Q: What does hybrid DFT (HSE06) give for a boron–boron defect pair (BGe–BGe) in zinc-blende Si0.5Ge0.5 (an ordered alloy)?
A: The E_bind for Fermi level at the valence band maximum (isolated defects minus complex) is -0.45 eV, the E_bind for Fermi level in the middle of the gap (isolated defects minus complex) is -0.45 eV, the E_bind for Fermi level at the conduction band minimum (isolated defects minus complex) is -0.45 eV and the E_bind for neutral pair from neutral constituents (isolated defects minus complex) is -0.45 eV.

Task: estimate the hybrid DFT (HSE06) result for B on Mg's site next to a vacancy of O in MgO [Fm-3m] (remark: B_Mg–v_O can rearrange into a lower defect).
Answer: E_bind for Fermi level at the valence band maximum (isolated defects minus complex) 0.48 eV, E_bind for Fermi level in the middle of the gap (isolated defects minus complex) 0.30 eV and E_bind for neutral pair from neutral constituents (isolated defects minus complex) 0.59 eV

Q: What does DFT (r2SCAN) give for a carbon–yttrium defect pair (CO–YZr) in monoclinic ZrO2 [P21/c] (remark: C_O–Y_Zr(+5) may not be converged; C_O(+6) may not be converged)?
A: The E_bind for (C_O–Y_Zr)^5+ formed from C_O^6+ + Y_Zr^- (isolated defects minus complex) is 1.42 eV.

Q: What does hybrid DFT (HSE06) give for a boron–beryllium defect pair (BC–BeC) in diamond (C)?
A: The E_bind for Fermi level at the valence band maximum (isolated defects minus complex) is 2.02 eV, the E_bind for Fermi level in the middle of the gap (isolated defects minus complex) is -0.58 eV, the E_bind for Fermi level at the conduction band minimum (isolated defects minus complex) is -4.03 eV and the E_bind for neutral pair from neutral constituents (isolated defects minus complex) is 2.11 eV.

Q: What does hybrid DFT (HSE06) give for a carbon–gallium defect pair (CO–GaSi) in quartz (SiO2) [P3221] (remark: C_O–Ga_Si(+1) has rearranged away from the named sites; C_O–Ga_Si can rearrange into a lower defect)?
A: The E_bind for (C_O–Ga_Si)^+ formed from C_O^2+ + Ga_Si^- (isolated defects minus complex) is 4.38 eV.

Q: What does hybrid DFT (HSE06) give for Al on Si's site next to P on C's site in 4H-SiC [P63mc]?
A: The E_bind for (Al_Si–P_C)^0 formed from Al_Si^- + P_C^+ (isolated defects minus complex) is 0.49 eV.

Q: What does hybrid DFT (HSE06) give for La on Al's site next to interstitial Cu in alpha-Al2O3 [R-3c] (remark: La_Al–Cu_i(+4) may not be converged)?
A: The E_bind for Fermi level at the valence band maximum (isolated defects minus complex) is -0.73 eV.

Task: estimate the hybrid DFT (HSE06) result for a fluorine–vacancy defect pair (FO–VZr) in ordered Hf0.5Zr0.5O2 [Pc] (an ordered alloy) (remark: the host may rearrange around F_O–v_Zr(0); F_O–v_Zr can rearrange into a lower defect; the host may rearrange around v_Zr(-1); v_Zr can rearrange into a lower defect).
Answer: E_bind for (F_O–Va_Zr)^0 formed from F_O^+ + Va_Zr^- (isolated defects minus complex) 0.97 eV

Task: estimate the DFT (r2SCAN) result for a gold–fluorine defect pair (Au_Si–F_i) in diamond cubic Si.
Answer: E_bind for (Au_Si–F_i)^2+ formed from Au_Si^+ + F_i^+ (isolated defects minus complex) 0.43 eV, E_bind for (Au_Si–F_i)^+ formed from Au_Si^0 + F_i^+ (isolated defects minus complex) 0.54 eV, E_bind for (Au_Si–F_i)^0 formed from Au_Si^- + F_i^+ (isolated defects minus complex) 0.85 eV and E_bind for (Au_Si–F_i)^- formed from Au_Si^0 + F_i^- (isolated defects minus complex) 0.76 eV

Task: estimate the PBE0 result for a hafnium–sulfur defect pair (HfAl–SN) in w-AlN.
Answer: E_bind for (Hf_Al–S_N)^2+ formed from Hf_Al^+ + S_N^+ (isolated defects minus complex) -0.77 eV, E_bind for (Hf_Al–S_N)^+ formed from Hf_Al^0 + S_N^+ (isolated defects minus complex) 0.36 eV and E_bind for (Hf_Al–S_N)^0 formed from Hf_Al^0 + S_N^0 (isolated defects minus complex) 1.03 eV

Task: estimate the hybrid DFT (HSE06) result for Be on Ga's site next to interstitial Be in wurtzite GaN [P63mc].
Answer: E_bind for Fermi level at the valence band maximum (isolated defects minus complex) 1.57 eV, E_bind for Fermi level in the middle of the gap (isolated defects minus complex) 1.98 eV, E_bind for Fermi level at the conduction band minimum (isolated defects minus complex) 1.98 eV and E_bind for neutral pair from neutral constituents (isolated defects minus complex) 4.77 eV

Task: estimate the hybrid DFT (HSE06) result for an oxygen–silicon defect pair (ON–SiN) in β-Si3N4.
Answer: E_bind for (O_N–Si_N)^2+ formed from O_N^+ + Si_N^+ (isolated defects minus complex) -0.68 eV and E_bind for (O_N–Si_N)^0 formed from O_N^+ + Si_N^- (isolated defects minus complex) 0.73 eV

Task: estimate the DFT (r2SCAN) result for an yttrium–vacancy defect pair (YCa–VCa) in alpha-CaF2.
Answer: E_bind for (Y_Ca–Va_Ca)^0 formed from Y_Ca^+ + Va_Ca^- (isolated defects minus complex) 0.65 eV and E_bind for (Y_Ca–Va_Ca)^- formed from Y_Ca^+ + Va_Ca^2- (isolated defects minus complex) 1.12 eV

Q: What does DFT (r2SCAN) give for Cl on Te's site next to N on Te's site in ZnTe [F-43m]?
A: The E_bind for (Cl_Te–N_Te)^0 formed from Cl_Te^+ + N_Te^- (isolated defects minus complex) is 0.54 eV.

Q: What does hybrid DFT (HSE06) give for a fluorine–vacancy defect pair (FO–VO) in Si2N2O [Cmc21] (remark: the host may rearrange around F_O(0))?
A: The E_bind for neutral pair from neutral constituents (isolated defects minus complex) is -0.25 eV.

Task: estimate the DFT (r2SCAN) result for Se on As's site next to Zn on Ga's site in zinc-blende GaAs [F-43m].
Answer: E_bind for (Se_As–Zn_Ga)^0 formed from Se_As^+ + Zn_Ga^- (isolated defects minus complex) 0.51 eV

Q: What does hybrid DFT (HSE06) give for a carbon–hydrogen defect pair (C_O–H_i) in bixbyite In2O3?
A: The E_bind for (C_O–H_i)^+ formed from C_O^2+ + H_i^+ + 2 e⁻ (isolated defects minus complex) is 0.75 eV and the E_bind for (C_O–H_i)^- formed from C_O^2+ + H_i^+ + 4 e⁻ (isolated defects minus complex) is 1.03 eV.

Q: What does hybrid DFT (HSE06) give for an aluminum–aluminum defect pair (AlSi–AlSi) in HfSiO4 [I41/amd] (remark: the host may rearrange around Al_Si–Al_Si(+1))?
A: The E_bind for (Al_Si–Al_Si)^+ formed from Al_Si^0 + Al_Si^+ (isolated defects minus complex) is 1.09 eV.

Task: estimate the DFT (r2SCAN) result for an aluminum–fluorine defect pair (AlTi–FO) in rutile TiO2 (remark: sensitive to the host's soft mode).
Answer: E_bind for (Al_Ti–F_O)^0 formed from Al_Ti^- + F_O^+ (isolated defects minus complex) 0.11 eV

Q: What does DFT (r2SCAN) give for N on O's site next to Si on Y's site in cubic Y2O3 [Ia-3] (remark: N_O–Si_Y(+5) has rearranged away from the named sites; N_O–Si_Y(+5) may not be converged)?
A: The E_bind for (N_O–Si_Y)^5+ formed from N_O^4+ + Si_Y^+ (isolated defects minus complex) is 0.82 eV.

Task: estimate the hybrid DFT (HSE06) result for an aluminum–magnesium defect pair (AlZn–MgZn) in zincite (ZnO).
Answer: E_bind for Fermi level at the valence band maximum (isolated defects minus complex) 0.00 eV, E_bind for Fermi level in the middle of the gap (isolated defects minus complex) 0.00 eV, E_bind for Fermi level at the conduction band minimum (isolated defects minus complex) 0.00 eV and E_bind for neutral pair from neutral constituents (isolated defects minus complex) 0.00 eV

Task: estimate the hybrid DFT (HSE06) result for a niobium–vacancy defect pair (NbW–VW) in 2H-WSe2 [P63/mmc].
Answer: E_bind for Fermi level at the valence band maximum (isolated defects minus complex) 0.59 eV, E_bind for Fermi level in the middle of the gap (isolated defects minus complex) 0.00 eV, E_bind for Fermi level at the conduction band minimum (isolated defects minus complex) -0.56 eV and E_bind for neutral pair from neutral constituents (isolated defects minus complex) 0.59 eV

Task: estimate the PBE0 result for N on O's site next to interstitial H in monoclinic HfO2 [P21/c] (remark: the host may rearrange around N_O–H_i(+6); N_O–H_i(+6) may not be converged; N_O(+5) may not be converged).
Answer: E_bind for (N_O–H_i)^6+ formed from N_O^5+ + H_i^+ (isolated defects minus complex) -0.85 eV

Task: estimate the PBE0 result for a magnesium–vacancy defect pair (MgZn–VIn) in InGaZnO4 (indium gallium zinc oxide) [P2/m] (an ordered alloy) (remark: Mg_Zn–v_In(-2) can rearrange into a lower defect; Mg_Zn–v_In can rearrange into a lower defect).
Answer: E_bind for (Mg_Zn–Va_In)^2- formed from Mg_Zn^0 + Va_In^2- (isolated defects minus complex) 0.03 eV

Task: estimate the PBE0 result for a tantalum–vacancy defect pair (TaSn–VSn) in tetragonal rutile SnO2 (remark: Ta_Sn–v_Sn(+1) can rearrange into a lower defect; the host may rearrange around Ta_Sn–v_Sn(+1); Ta_Sn–v_Sn can rearrange into a lower defect; v_Sn(0) can rearrange into a lower defect; the host may rearrange around v_Sn(0); v_Sn can rearrange into a lower defect).
Answer: E_bind for (Ta_Sn–Va_Sn)^+ formed from Ta_Sn^+ + Va_Sn^0 (isolated defects minus complex) 1.50 eV

Q: What does DFT (r2SCAN) give for a tellurium–vacancy defect pair (TeP–VGa) in zinc-blende GaP (remark: v_Ga can rearrange into a lower defect)?
A: The E_bind for (Te_P–Va_Ga)^+ formed from Te_P^+ + Va_Ga^0 (isolated defects minus complex) is 0.97 eV, the E_bind for (Te_P–Va_Ga)^0 formed from Te_P^+ + Va_Ga^- (isolated defects minus complex) is 1.33 eV, the E_bind for (Te_P–Va_Ga)^- formed from Te_P^+ + Va_Ga^2- (isolated defects minus complex) is 1.59 eV and the E_bind for (Te_P–Va_Ga)^2- formed from Te_P^+ + Va_Ga^3- (isolated defects minus complex) is 1.86 eV.

Q: What does PBE0 give for F on O's site next to Y on Ge's site in alpha-quartz GeO2 [P3121] (remark: the host may rearrange around F_O–Y_Ge(+2); Y_Ge can rearrange into a lower defect; the host may rearrange around Y_Ge(+1))?
A: The E_bind for (F_O–Y_Ge)^2+ formed from F_O^+ + Y_Ge^+ (isolated defects minus complex) is 0.91 eV.